{"formula": "Sr₂NbVO₆", "sg": "#12", "xc": "r²SCAN+U and HSE06", "highest polar longitudinal frequency [cm-1]": 776}
{"formula": "TeS", "sg": "P212121", "xc": "r²SCAN and r²SCAN+rVV10", "highest polar longitudinal frequency [cm-1]": 345}